Simulation summary

Q: What does PBEsol+DMFT give for LaMo2Si2C in P4/mmm, No. 123 (uniaxially strained by +1.6% along [110])?
A: The electronic specific heat coefficient is 7.716 mJ/(mol K²).

Experimentally, Pd2Si (P-62m) has a Sommerfeld coefficient of 1.659 mJ/(mol K²) (low-temperature specific heat) and a density of 9.59 g/cm³.
Task: estimate the DFT (r2SCAN) result for hexagonal dipalladium silicide (Pd2Si).
Answer: energy above the convex hull 0.0 meV atom⁻¹, cohesion energy 4.97 eV/atom, electronic DOS g(EF) 0.19 per eV per atom, unenhanced Sommerfeld coefficient γ 1.38 mJ/(mol K²) and ρ 9.45 g/cm3